Simulation summary

At the r2SCAN meta-GGA level, Mg2Ir5BeB2 [#127] shows a TD-DFT reflectivity R at λ = 58.4 nm of 24.1 %, a TD-DFT reflectivity R at λ = 30.4 nm of 1.64 %, an absorption length at 58.4 nm (TDDFT) of 6.2 nm and an absorption length at 30.4 nm (TDDFT) of 14.6 nm.

At the DFT-LDA level, MnOsB4 [#187] shows a TD-DFT reflectivity R at λ = 58.4 nm of 40.6 %, a TD-DFT reflectivity R at λ = 30.4 nm of 1.44 %, an absorption length at 58.4 nm (TDDFT) of 5.8 nm and an absorption length at 30.4 nm (TDDFT) of 30.0 nm.

At the r2SCAN meta-GGA level, OsIr3PtBe3 [#99] shows a TD-DFT reflectivity R at λ = 58.4 nm of 31.6 %, a TD-DFT reflectivity R at λ = 30.4 nm of 2.02 %, an absorption length at 58.4 nm (TDDFT) of 4.6 nm and an absorption length at 30.4 nm (TDDFT) of 16.2 nm.

According to r2SCAN meta-GGA, IrBeSi [#62] has a TD-DFT reflectivity R at λ = 58.4 nm of 28.7 %, a TD-DFT reflectivity R at λ = 30.4 nm of 0.92 %, an absorption length at 58.4 nm (TDDFT) of 8.6 nm and an absorption length at 30.4 nm (TDDFT) of 22.2 nm.

At the r2SCAN meta-GGA level, V3B3C [#63] shows a TD-DFT reflectivity R at λ = 58.4 nm of 36.6 %, a TD-DFT reflectivity R at λ = 30.4 nm of 0.34 %, an absorption length at 58.4 nm (TDDFT) of 6.3 nm and an absorption length at 30.4 nm (TDDFT) of 23.2 nm.

At the DFT-LDA level, W2Os5BeB2 [#127] shows a TD-DFT reflectivity R at λ = 58.4 nm of 39.6 %, a TD-DFT reflectivity R at λ = 30.4 nm of 0.96 %, an absorption length at 58.4 nm (TDDFT) of 4.4 nm and an absorption length at 30.4 nm (TDDFT) of 17.4 nm.

At the DFT-LDA level, Li2MgSiS4 [Pmn21] shows a TD-DFT reflectivity R at λ = 58.4 nm of 5.3 %, a TD-DFT reflectivity R at λ = 30.4 nm of 0.13 %, an absorption length at 58.4 nm (TDDFT) of 25.4 nm and an absorption length at 30.4 nm (TDDFT) of 432.2 nm.